Computed values

DFT-r2SCAN run on Cu3AsO4 in No. 121 finished: total magnetic moment = 0.00 μB/formula unit
HSE06+D3 run on AlAgP2Se6 in No. 5 finished: magnetic moment = 0.00 μB/formula unit
HSEsol run on Pb7Ga16CrTe16Se16 in C2 (remark: the magnetic order is undecided) finished: net moment = 4.00 μB/formula unit
DFT-HSE06 run on Co2PrB2 in No. 139 (remark: other calculations of this phase find no net moment) finished: net magnetic moment = 1.89 μB per formula unit
DFT-r2SCAN run on CuIrTi6 in No. 115 (remark: the magnetic order is undecided) finished: total spin moment per formula unit = 0.00 μB
r2SCAN+rVV10 run on In2CaP2 in No. 194 finished: magnetic moment = 0.00 μB per formula unit
r2SCAN+rVV10 run on MnAgTe3 in No. 15 finished: magnetic moment = 3.79 μB/formula unit
r2SCAN+rVV10 run on Zn2HgAu2 in No. 139 finished: net magnetic moment = 0.00 μB per formula unit
DFT-r2SCAN run on Pd8VTi3 in No. 12 (remark: another spin order may be lower) finished: magnetic moment = 1.86 μB per formula unit
r2SCAN+rVV10 run on Ti2CuSbO6 in No. 1 finished: total spin moment = 0.00 μB per formula unit
DFT-r2SCAN run on CaTh4As6O24 in No. 1 finished: magnetic moment = 0.00 μB per formula unit
r2SCAN+rVV10 run on SrIr in Cmcm finished: total magnetic moment per formula unit = 0.00 μB